Computed values

| Crystal | Space group | Functional | Result |
|---|---|---|---|
| VOF | P2_1/c, monoclinic | r2SCAN+U | field gradient Vzz (V) -6.94 ×10²¹ V/m²; field gradient's asymmetry (V) 0.32; quadrupole coupling size (V) 8.73 MHz; highest NQR line (V) 1.85 MHz; field gradient Vzz (O) 1.53 ×10²¹ V/m²; field gradient's asymmetry (O) 1 |
| Ca3Zn(SeO3)4 | I4_1/a, tetragonal | r2SCAN | field gradient Vzz (Zn) -0.97 ×10²¹ V/m²; field gradient's asymmetry (Zn) 0.00; quadrupole coupling size (Zn) 2.87 MHz; highest NQR line (Zn) 0.861 MHz; field gradient Vzz (Se) -34.9 ×10²¹ V/m²; field gradient's asymmetry (Se) 0.08 |
| RbCdScCl6 | P-31c, trigonal | r2SCAN+rVV10 | field gradient Vzz (Sc) -0.29 ×10²¹ V/m²; field gradient's asymmetry (Sc) 0.00; quadrupole coupling size (Sc) 1.53 MHz; highest NQR line (Sc) 0.327 MHz; field gradient Vzz (Cl) -5.95 ×10²¹ V/m²; field gradient's asymmetry (Cl) 0.50 |
| C4H14Br2N2 | P2_1/c, monoclinic | r2SCAN+rVV10 | field gradient Vzz (N) 1.55 ×10²¹ V/m²; field gradient's asymmetry (N) 0.23; quadrupole coupling size (N) 0.768 MHz; highest NQR line (N) 0.619 MHz; field gradient Vzz (Br) -3.44 ×10²¹ V/m²; field gradient's asymmetry (Br) 0.80 |
| C2H8N4O6Zn | P-1 | r2SCAN+rVV10 | field gradient Vzz (Zn) 1.28 ×10²¹ V/m²; field gradient's asymmetry (Zn) 0.25; quadrupole coupling size (Zn) 3.79 MHz; highest NQR line (Zn) 1.12 MHz |
| BaMg11Al | C2/m, monoclinic | r2SCAN | field gradient Vzz (Ba) 2.58 ×10²¹ V/m²; field gradient's asymmetry (Ba) 0.49; quadrupole coupling size (Ba) 14.7 MHz; highest NQR line (Ba) 7.65 MHz; field gradient Vzz (Al) 0.63 ×10²¹ V/m²; field gradient's asymmetry (Al) 0.96 |
| Li3LuBr6 | C2, monoclinic | r2SCAN+rVV10 | field gradient Vzz (Lu) 2.03 ×10²¹ V/m²; field gradient's asymmetry (Lu) 0.92; quadrupole coupling size (Lu) 171 MHz; highest NQR line (Lu) 33.4 MHz |
| HfSnAs2 | P-6m2, hexagonal | r2SCAN | field gradient Vzz (Hf) -9.57 ×10²¹ V/m²; field gradient's asymmetry (Hf) 0.00; quadrupole coupling size (Hf) 780 MHz; highest NQR line (Hf) 167 MHz; field gradient Vzz (Sn) -1.74 ×10²¹ V/m²; field gradient's asymmetry (Sn) 0.00 |